Simulation summary

[r²SCAN] BaLa₂SnTe₂ (space group P3̄m1): shear modulus μ = 25 GPa, Young's modulus (Y) = 63 GPa
[r2SCAN+rVV10 with HSE06 band edges] cubic ScPt₃ (100)/orthorhombic InGaN₂ (100) [wurtzite (11-20)] interface (remark: this method failed a lab check: a barrier's change between two metals on one substrate): n-type barrier height = 0.57 eV, p-type barrier height = 1.03 eV
[r2SCAN+U] Ca2MgFe(CO3)4 (space group P-1): Bader partial charge averaged over Ca sites = 1.67 e, Bader partial charge averaged over Mg sites = 1.78 e, Bader partial charge averaged over Fe sites = 1.56 e, Bader partial charge averaged over C sites = 2.38 e, Bader partial charge averaged over O sites = -1.35 e
[r2SCANh] NbPO₅ (space group C2): computed min. direct gap = 4.05 eV, density = 4.40 g/cm^3, E_hull (compound itself excluded from the hull) = 278 meV/atom
[r²SCAN] V₃Cr₂Fe (space group P4/mmm): mean atoms-in-molecules (AIM) basin volume for V = 11.2 Å3, mean atoms-in-molecules (AIM) basin volume for Cr = 13.8 Å3, mean atoms-in-molecules (AIM) basin volume for Fe = 14.8 Å3
[r²SCAN] Y2TiNi3Ge4 (space group P-4m2): electric field gradient (EFG) V_zz at yttrium nuclei = 2.37 ×10²¹ V/m², EFG asymmetry parameter η at the Y site = 0.79, electric field gradient (EFG) V_zz at titanium nuclei = -0.48 ×10²¹ V/m², EFG asymmetry parameter η at the Ti site = 0.00, absolute value of the nuclear quadrupole coupling constant of titanium = 2.86 MHz, Ti NQR frequency ν_NQR (highest line) = 0.613 MHz
[r²SCAN] MnFe₃Zn₂Al₂ (space group Fmmm): density = 6.556 g/cm^3, average nearest-neighbor distance = 2.579 angstrom, cell length a = 7.065 angstrom, b = 7.518 angstrom, length of lattice vector c = 7.767 angstrom, average nearest-neighbor distance around Fe (CN = 12) = 2.635 angstrom
[LAK] OsCuC₅N₆O (space group I4mm): computed band gap = 2.19 eV
[r²SCAN] LiLuOSe (space group P4/nmm): electric field gradient (EFG) V_zz at selenium nuclei = -1.48 ×10²¹ V/m², EFG asymmetry parameter η at the Se site = 0.00
[r2SCAN+rVV10] PdTe₅(110) (space group P2/m): surface energy per unit area = 0.36 J/m2
[r2SCAN+rVV10] LiPbPuCl6 (space group P-31c): first-neighbor distance r(Li–Cl) = 2.56 angstrom, first-neighbor distance r(Pu–Cl) = 2.72 angstrom, first-neighbor distance r(Pb–Cl) = 2.89 angstrom
[r²SCAN] C20H32Ag2N6O6P2 (space group P-1): electronic band gap at the r2SCAN level without SOC = 2.60 eV
[r²SCAN] Li2AgF6 (space group P42/mnm): E above hull = 0.0 meV/atom, cohesive energy E_c = 3.23 eV atom⁻¹, density = 3.89 g/cm^3
[r²SCAN] AcGe3 (space group R-3m): net spin moment = 0.00 μB per atom
[PET-MAD-S 1.6 (machine-learned potential)] Ga7N5P2 (space group I-4m2): compression modulus = 144 GPa
[r²SCAN] TiTaMn₂Rh₂Al₂ (space group P4̄m2): cell volume per atom = 13.7 Å3/atom
[r²SCAN] Hf5Co6Zn (space group Immm): first-neighbor distance r(Hf–Co) = 2.63 angstrom, first-neighbor distance r(Co–Zn) = 2.74 angstrom
[r²SCAN] TaCo2Cu (space group I4/mmm): net spin moment = 0.00 μB per atom
[HSE] cubic Sc₂O₃ (space group Ia3̄), oxygen-site nitrogen adjacent to oxygen-site nitrogen: metastable (+/0) level relative to the valence band maximum = 3.28 eV, metastable (+/0) level's depth below the conduction band minimum = 2.42 eV, metastable (0/-) level relative to the valence band maximum = 3.52 eV, metastable (0/-) level's depth below the conduction band minimum = 2.17 eV, metastable (-/2-) level relative to the valence band maximum = 2.70 eV, metastable (-/2-) level's depth below the conduction band minimum = 2.99 eV
[r²SCAN] Ca₂HfH₈ (space group Imm2): first-neighbor distance r(Hf–H) = 1.89 angstrom, first-neighbor distance r(Ca–H) = 2.23 angstrom
[r²SCAN] CsH₂AsO₄ (space group Fdd2): electronic band gap at the r2SCAN level without SOC = 4.87 eV
[r²SCAN] Ca2Pt4AgGe3 (space group P-4m2): reflectance at 450 nm = 42 %, reflectance at 550 nm = 58 %, reflectance at 633 nm = 59 %, reflectance at 650 nm = 60 %
[r²SCAN] Mg₅P₃I (space group Pmma): net spin moment = 0.00 μB per atom
[r²SCAN] Hf₂Au₂In (space group P4₂/mnm), indium-site lead, 1 out of 8: electronic DOS in a window of about ±0.4 eV centered on the Fermi energy = 0.527 states/eV per atom